DFT results

NbTa2Mo3 (space group Amm2) by DFT (LDA) → cell volume 193.3 Å³, number of formula units Z 2
Lu9ZnGa2 (space group Cmmm) by HISS → cell volume V 630.6 Å³, number of formula units Z 2, volume per atom 26.27 Å³